DFT results

According to r2SCAN+rVV10 with HSE06 band edges, MoS2 on WSeTe (remark: this method failed a lab check: barrier for holes) has a hole barrier from the lower sheet into the upper of 1.50 eV.
According to r²SCAN, Fe2CoSn3 in Cmmm has a net moment of 1.1 μB per atom.
At the r2SCAN with HSE06 band edges level, a native Ag interstitial in Ag3Cu3P2S8 in P1, No. 1 (at the allowed chemical potentials that minimize its formation energy) (remark: further charges may be stable) shows a formation energy with Fermi level in mid gap of 1.48 eV.
According to r2SCAN with HSE06 band edges, a Mn substitutional on In in hexagonal YInO3 in P63cm, No. 185 (remark: further charges may be stable) has a unpaired electrons (charge +2) of 2, a unpaired electrons (charge +1) of 3, a unpaired electrons (charge 0) of 4 and a unpaired electrons (charge -1) of 5.
According to r2SCAN+U, Zn2Fe3VO8 in C2/m has a net moment of 0.0 μB per atom.
At the PBEsol level, CaZn in Cmcm, No. 63 shows a lowest optical phonon at the zone centre (negative if imaginary) of 108.9 cm⁻¹.
At the r2SCAN+U level, MgNi2(SeO3)2Cl2 in C2/m, No. 12 shows an electron density of states mass of 9.8 m_e, an effective density of conduction states at 300 K of 7.7e+20 per cm³, a distance to the next conduction band of its spin of 0.06 eV, a hole mass of 3.6 m_e, a hole density of states mass of 5.7 m_e and an effective density of valence states at 300 K of 3.4e+20 per cm³.
According to r2SCAN+rVV10 shifted to the HSE06 gap, TlLaP2Se6 in P21/c, No. 14 has a computed onset above band gap of 0.15 eV, an onset of direct absorption at 10 per μm of 3.09 eV, a direct absorption at 589 nm of 0.00 per μm and an efficiency of an ideal solar cell 0.5 μm thick by direct absorption of 7.9 %.
At the r2SCAN+rVV10 level, Tl2ReBr6 in Fm-3m, No. 225 shows a largest spin moment within a sphere of 1.92 μB.
According to r²SCAN, Li3Ce3PaS8 in R-3m, No. 166 has a computed band gap of 0.3 eV.
At the r²SCAN level, Sc2Mn3Ir in C2/m, No. 12 shows a states at the Fermi level of 0.74 per eV per atom.
According to r2SCAN+rVV10 shifted to the HSE06 gap, Tl3PuSb2S6 in P-1, No. 2 has a computed onset above band gap of 0.73 eV, an onset of direct absorption at 10 per μm of 2.83 eV, a direct absorption at 589 nm of 0.68 per μm and an efficiency of an ideal solar cell 0.5 μm thick by direct absorption of 12.6 %.
At the r²SCAN level, ordered Sr0.5Ca0.5 in P4/nmm, No. 129 shows a mean Bader basin volume (Sr) of 44.2 Å³.
At the r²SCAN level, Sc substituting for Ta (next to 3 Au, 1 Ta and 12 V) in Ta3V8Au in P3m1 (11.1% Sc) shows a lattice constant a of 5.034 Å, a lattice constant c of 8.134 Å, a mean distance from the doped site to its 16 nearest neighbours of 2.993 Å and a change in volume per atom of 0.674 %.
According to HSE06, the (101) surface of LaRhS3 in Pnma (ending in S over La, from the bulk band edges) has a surface electron affinity of 4.3 eV.
According to r²SCAN, CsPa2O6 in Fd-3m, No. 227 has an electrons per atom (filled shells, Cs 5p) of 6.0, a band centre from the Fermi level (filled shells, Cs 5p) of -6.81 eV, an electrons per atom (filled shells, Pa 6d) of 1.6, a band centre from the Fermi level (filled shells, Pa 6d) of -2.72 eV, an electrons per atom (filled shells, Pa 5f) of 1.5 and a band centre from the Fermi level (filled shells, Pa 5f) of -1.52 eV.
According to r²SCAN, YAl6 in P4/nbm has a resistivity times mean free path along worst axis of 39.8 ×10⁻¹⁶ Ω m².
At the HSE06 level, LuZn3P3 in P63/mmc, No. 194 shows an electronic permittivity of 10.61, a lowest optical vibration at Γ of 7 cm⁻¹ and a highest vibration at Γ, with the longitudinal shift of 383 cm⁻¹.
According to HSE06, a B substitutional on Ta in amorphous Ta2O5 (remark: this method failed its lab check; a learned potential made the glass; the carrier often lies away from the defect) has a standard deviation over sites of the transition level above valence band (-1/-2) of 0.26 eV.
At the GW (G0W0@r2SCAN) level, Mg2NiO4 in Imma, No. 74 shows a quasiparticle weight at valence top of 0.69 and a quasiparticle weight at conduction bottom of 0.68.
At the rVV10 level, YInSb2S8 in C2/m, No. 12 shows a bulk modulus of 35 GPa.
According to r²SCAN, Ag2S3 in Fdd2, No. 43 has a computed least direct gap of 1.27 eV.
At the HISS level, the (001) surface of Ca2Pd2Au3 in C2/m (6.4 Å film) shows a computed band gap of 0.0 eV.
At the r²SCAN level, amorphous (Zr0.55Si0.36Hf0.09)O2 (remark: a learned potential made the glass) shows a static dielectric constant of 13.404.
According to r2SCAN+U shifted to the HSE06 gap, Gd2W2O7 in I41/a has a computed onset above band gap of 0.51 eV, an onset of direct absorption at 10 per μm of 2.03 eV, a direct absorption at 589 nm of 9.4 per μm and an efficiency of an ideal solar cell 0.5 μm thick by direct absorption of 14.1 %.
At the r²SCAN level, Mo3GaC2 in P-6m2, No. 187 shows an energy of formation of -0.1 eV per atom.
According to r2SCAN shifted to the HSE06 gap, InTaF6 in R-3m, No. 166 has a refractive index at 589 nm (across c) of 1.68 and a refractive index at 589 nm (along c) of 1.71.
At the r2SCAN shifted to the HSE06 gap + spin-orbit coupling level, Y2Bi4S9 in P-3c1 shows a computed onset above band gap of 0.52 eV, an onset of direct absorption at 10 per μm of 2.08 eV, a direct absorption at 589 nm of 11 per μm and an efficiency of an ideal solar cell 0.5 μm thick by direct absorption of 19.8 %.
According to r²SCAN, VCoPt2 in P4/mmm has a log moment slope with log volume of 1.42 and a hydrostatic bulk modulus of 217 GPa.
According to r²SCAN, TmPd2Ge in Pnma, No. 62 has an electrons per atom (filled shells, Ge 4p) of 3.0 and a band centre from the Fermi level (filled shells, Ge 4p) of -3.66 eV.
According to r²SCAN, Ca3AgAu4 in P4/mmm, No. 123 has an absorption of a small sphere in water (400 to 700 nm) of 32 μm²/μm³ and an absorption of a small sphere in water (700 to 1350 nm) of 6.7 μm²/μm³.
According to r²SCAN, ZnGa8Al2 in P4/mmm has a mean Bader charge (Zn) of -0.05 e, a mean Bader charge (Ga) of -0.17 e and a mean Bader charge (Al) of 0.70 e.